Calculated properties

HfSiO4 (F-43m) by PBEsol → cell volume (24 atoms) 560.8 Å³
YPd$_2$Ga (Fm$\bar{3}$m) by PET-OMAD-S (machine-learned potential) → unit cell volume (Z = 4) 277.2 Å³
β-Ga$_2$O$_3$ by WC → volume of the conventional unit cell (20 atoms) 214.0 Å³
Ti2NbSb (P42/mmc) by r2SCAN → conventional cell volume (8 atoms) 144.2 Å³
Pb$_2$BiTe$_2$Se$_2$ (C2/m) by r2SCAN+rVV10 → unit-cell volume 445.2 Å³, number of formula units Z 2
ScZnAlSn (Pmmm) by r2SCAN → volume of the unit cell (4 atoms) 74.36 Å³
Y$_2$CuLiC (P4/mmm) by BEEF-vdW → unit cell volume 96.75 Å³, number of formula units Z 1
CsNd$_3$Te$_4$ (P6$_3$/mmc) by r2SCAN+rVV10 → volume of the conventional unit cell 576.5 Å³, number of formula units Z 2
ScCoNiSn (F-43m) by r2SCAN → unit cell volume (Z = 4) 243.2 Å³
SrAg$_2$Au (I4/mmm) by PBEsol → volume of the conventional unit cell 167.9 Å³, number of atoms in the cell 8, volume per atom 20.99 Å³
SrCa$_3$Mg$_4$ (P4/mmm) by HISS → volume of the conventional unit cell 268.1 Å³, number of formula units Z 1, volume per atom 33.51 Å³
rock-salt LaO (Fm$\bar{3}$m) by TM → unit cell volume 135.2 Å³, number of atoms in the cell 8, volume per atom 16.90 Å³